DFT results

Q: What does HSE06 + SOC give for holes in hexagonal Ge2Sb2Te5 in P-3m1?
A: The highest power factor over relaxation time (300 K) is 14 ×10¹⁰ W/(m K² s), the highest power factor over relaxation time (600 K) is 16 ×10¹⁰ W/(m K² s) and the highest power factor over relaxation time (900 K) is 10 ×10¹⁰ W/(m K² s).

Task: estimate the r2SCAN + SOC result for p-type conduction in Au1 F6 Li1 in R-3 (remark: The holes are so heavy that they may hop rather than move in bands, which the calculation assumes).
Answer: highest power factor over relaxation time (300 K) 14 ×10¹⁰ W/(m K² s), highest power factor over relaxation time (600 K) 13 ×10¹⁰ W/(m K² s) and highest power factor over relaxation time (900 K) 11 ×10¹⁰ W/(m K² s)

Task: estimate the r2SCAN + SOC result for conduction electrons in La2 O4 in C2/m.
Answer: highest power factor over relaxation time (300 K) 13 ×10¹⁰ W/(m K² s), highest power factor over relaxation time (600 K) 35 ×10¹⁰ W/(m K² s) and highest power factor over relaxation time (900 K) 54 ×10¹⁰ W/(m K² s)

Q: What does r2SCAN + SOC give for conduction electrons in La1 O9 Ta3 in P21/m?
A: The highest power factor over relaxation time (300 K) is 9.3 ×10¹⁰ W/(m K² s), the highest power factor over relaxation time (600 K) is 22 ×10¹⁰ W/(m K² s) and the highest power factor over relaxation time (900 K) is 34 ×10¹⁰ W/(m K² s).

Q: What does r2SCAN + SOC give for conduction electrons in 6-MnP4 in P-1 (remark: The undoped crystal's own electrons and holes change the coefficient by 10 μV/K or more up to 10¹⁸ per cm³ at 600 K and up to 10²⁰ at 900 K, and the second set's often at heavier doping and lower temperature too. Those values, of which some even have their sign reversed, hang on the gap, and on giving electrons and holes the same relaxation time. r2SCAN usually makes a gap too narrow)?
A: The highest power factor over relaxation time (300 K) is 8.8 ×10¹⁰ W/(m K² s).

Q: What does HSE06 + SOC give for p-type conduction in C3H4KN7O in P21 (remark: The holes are so heavy that they may hop rather than move in bands, which the calculation assumes)?
A: The highest power factor over relaxation time (300 K) is 7.3 ×10¹⁰ W/(m K² s), the highest power factor over relaxation time (600 K) is 9.9 ×10¹⁰ W/(m K² s) and the highest power factor over relaxation time (900 K) is 11 ×10¹⁰ W/(m K² s).

Q: What does HSE06 + SOC give for conduction electrons in Ba3 Si4 in P42/mnm?
A: The highest power factor over relaxation time (with a coefficient of at least 100 microvolt per K, 300 K) is 3.4 ×10¹⁰ W/(m K² s).

Q: What does r2SCAN + SOC give for conduction electrons in B6 O13 Zn4 in I-43m?
A: The highest power factor over relaxation time (300 K) is 3.2 ×10¹⁰ W/(m K² s), the highest power factor over relaxation time (600 K) is 8.3 ×10¹⁰ W/(m K² s) and the highest power factor over relaxation time (900 K) is 14 ×10¹⁰ W/(m K² s).